Simulation summary

crystal & symmetry & theory & result \\
\hline
CaNTe & P21/c & r2SCAN+rVV10 & mean Bader charge (Ca) 1.49 e; mean Bader charge (N) -0.07 e; mean Bader charge (Te) -1.42 e \\
Pd4PtCu3 & Immm & r²SCAN & mean Bader charge (Pd) -0.09 e; mean Bader charge (Pt) -0.38 e; mean Bader charge (Cu) 0.25 e \\
brucite-type Mn(OH)$_{2}$ & - & r2SCAN+U+rVV10 & mean Bader charge (Mn) 1.56 e; mean Bader charge (O) -1.35 e; mean Bader charge (H) 0.57 e \\
CsCl-type CsF & - & r²SCAN & mean Bader charge (Cs) 0.88 e; mean Bader charge (F) -0.88 e \\
Ni15 Sb4 V1 & #123 & r²SCAN & mean Bader charge (V) 1.15 e; mean Bader charge (Ni) -0.15 e; mean Bader charge (Sb) 0.29 e \\
Ti3SnN2 & P63/mmc & r²SCAN & mean Bader charge (Ti) 1.56 e; mean Bader charge (Sn) -0.93 e; mean Bader charge (N) -1.88 e \\
Cr3 W4 & #139 & r²SCAN & mean Bader charge (W) -0.20 e; mean Bader charge (Cr) 0.27 e \\
Ba3Lu2MoO9 & P-3m1 & r²SCAN & mean Bader charge (Ba) 1.59 e; mean Bader charge (Lu) 2.15 e; mean Bader charge (Mo) 2.87 e; mean Bader charge (O) -1.33 e \\
Ag1 Bi1 Ge2 O6 & #15 & r²SCAN & mean Bader charge (Ag) 0.68 e; mean Bader charge (Bi) 2.06 e; mean Bader charge (Ge) 2.47 e; mean Bader charge (O) -1.28 e \\
Lu1 Rb1 Se2 & #166 & r2SCAN+rVV10 & mean Bader charge (Rb) 0.78 e; mean Bader charge (Lu) 1.93 e; mean Bader charge (Se) -1.36 e \\
Gd1 O8 Se2 V1 & #11 & r²SCAN & mean Bader charge (Gd) 2.28 e; mean Bader charge (V) 2.33 e; mean Bader charge (Se) 2.13 e; mean Bader charge (O) -1.11 e \\
C$_{16}$H$_{14}$Cl$_{2}$N$_{2}$O$_{2}$ & #14 & r2SCAN+rVV10 & mean Bader charge (C) 0.24 e; mean Bader charge (H) 0.13 e; mean Bader charge (O) -1.26 e; mean Bader charge (N) -1.34 e; mean Bader charge (Cl) -0.25 e \\
SrNiPu2N4 & Cmcm & r²SCAN & mean Bader charge (Sr) 1.49 e; mean Bader charge (Ni) 0.60 e; mean Bader charge (Pu) 1.98 e; mean Bader charge (N) -1.51 e \\
Cu3 Mn1 & #139 & r²SCAN & mean Bader charge (Mn) 0.68 e; mean Bader charge (Cu) -0.23 e \\
As1 Cu1 F7 & #74 & r²SCAN & mean Bader charge (Cu) 1.48 e; mean Bader charge (As) 3.26 e; mean Bader charge (F) -0.68 e \\
Fe3 Si1 Zr2 & #194 & r²SCAN & mean Bader charge (Zr) 1.36 e; mean Bader charge (Fe) -0.58 e; mean Bader charge (Si) -1.00 e \\
Ag1 Cl6 H1 Rb2 & #14 & r2SCAN+rVV10 & mean Bader charge (Rb) 0.88 e; mean Bader charge (Ag) 0.89 e; mean Bader charge (H) 0.42 e; mean Bader charge (Cl) -0.51 e \\
C1 N4 Ti5 & #71 & r²SCAN & mean Bader charge (Ti) 1.84 e; mean Bader charge (C) -1.94 e; mean Bader charge (N) -1.81 e \\
Na3 Np1 Pb2 Se6 & #12 & r2SCAN+rVV10 & mean Bader charge (Na) 0.86 e; mean Bader charge (Pb) 0.97 e; mean Bader charge (Np) 1.90 e; mean Bader charge (Se) -1.07 e \\
CaBi2B4O10 & P-1 & r²SCAN & mean Bader charge (Ca) 1.67 e; mean Bader charge (Bi) 2.01 e; mean Bader charge (B) 2.42 e; mean Bader charge (O) -1.54 e \\
Y5Rh4Ge10 & P4/mbm & r²SCAN & mean Bader charge (Y) 1.71 e; mean Bader charge (Rh) -1.02 e; mean Bader charge (Ge) -0.44 e \\
Ag1 Ge4 Pt3 Sr2 & #115 & r²SCAN & mean Bader charge (Sr) 1.42 e; mean Bader charge (Pt) -1.13 e; mean Bader charge (Ag) -0.23 e; mean Bader charge (Ge) 0.19 e \\
Hf1 Ni1 Zr1 & #69 & r²SCAN & mean Bader charge (Hf) 0.73 e; mean Bader charge (Zr) 0.78 e; mean Bader charge (Ni) -1.51 e \\
Sr2Au4ZnAl3 & P-4m2 & r²SCAN & mean Bader charge (Sr) 1.43 e; mean Bader charge (Au) -1.94 e; mean Bader charge (Zn) 0.27 e; mean Bader charge (Al) 1.54 e \\
Al9 Ba2 Ni3 & #15 & r²SCAN & mean Bader charge (Ba) 0.89 e; mean Bader charge (Ni) -1.93 e; mean Bader charge (Al) 0.45 e \\
Yb & #225 & r²SCAN & mean Bader charge (Yb) 0.00 e \\
Mo1 Se6 Te2 W3 & #156 & r2SCAN+rVV10 & mean Bader charge (W) 1.02 e; mean Bader charge (Mo) 1.08 e; mean Bader charge (Te) -0.32 e; mean Bader charge (Se) -0.58 e \\
Br2 Tl1 & #52 & r2SCAN+rVV10 & mean Bader charge (Tl) 0.90 e; mean Bader charge (Br) -0.45 e \\
Ba4 Ga3 Sn1 & #25 & r²SCAN & mean Bader charge (Ba) 1.13 e; mean Bader charge (Ga) -1.05 e; mean Bader charge (Sn) -1.35 e \\
C12H10F3N3O & P-1 & r2SCAN+rVV10 & mean Bader charge (C) 0.41 e; mean Bader charge (H) 0.12 e; mean Bader charge (O) -1.25 e; mean Bader charge (N) -0.97 e; mean Bader charge (F) -0.69 e \\
Ca1 Ge4 Pd6 & #187 & r²SCAN & mean Bader charge (Ca) 1.41 e; mean Bader charge (Pd) -0.38 e; mean Bader charge (Ge) 0.22 e \\
Al1 Cu2 La2 & #71 & r²SCAN & mean Bader charge (La) 1.17 e; mean Bader charge (Cu) -1.14 e; mean Bader charge (Al) -0.06 e \\